r2SCAN meta-GGA gives a dilute Pt impurity in oP10-CrB₄ (remark: it replaces Cr; with a chemical potential of -1.36 eV for the replaced atom) a solution energy E_sol (elemental solute reference) of 2.24 eV. r2SCAN meta-GGA predicts that a dilute Ni impurity in CaPdIn (Pnma, orthorhombic) (remark: it replaces Pd; with a chemical potential of -1.14 eV for the replaced atom) has a solution energy E_sol (elemental solute reference) of 0.15 eV. r2SCAN meta-GGA predicts that dilute substitutional boron on the silicon site in MnP-type PtSi (remark: with a chemical potential of -0.44 eV for the replaced atom) has a solution energy E_sol (elemental solute reference) of 0.90 eV. r2SCAN meta-GGA gives a dilute P solute in Ir3Ge7 (Im-3m) (remark: it replaces Ge; with a chemical potential of 0.0 eV for the replaced atom) a solution energy E_sol (elemental solute reference) of 0.28 eV.